First-principles data

At the r2SCAN+rVV10 level, C7H13CoN6 in #11 shows a mean Bader basin volume V_Bader of Co of 7.7 Å³, a mean Bader basin volume V_Bader of C of 9.0 Å³, a mean Bader basin volume V_Bader of N of 16.6 Å³ and a mean Bader basin volume V_Bader of H of 5.3 Å³. According to DFT (r2SCAN), Nb6CoAl in #200 has a mean Bader basin volume V_Bader of Nb of 17.1 Å³, a mean Bader basin volume V_Bader of Co of 16.7 Å³ and a mean Bader basin volume V_Bader of Al of 15.2 Å³. According to DFT (r2SCAN), Ti8NiRh3 in #123 has a mean Bader basin volume V_Bader of Ni of 18.0 Å³ and a mean Bader basin volume V_Bader of Rh of 21.0 Å³. According to r2SCAN+rVV10, C16H16N2O2 in #2 has a mean Bader basin volume V_Bader of C of 9.7 Å³, a mean Bader basin volume V_Bader of H of 5.9 Å³, a mean Bader basin volume V_Bader of O of 16.6 Å³ and a mean Bader basin volume V_Bader of N of 13.0 Å³.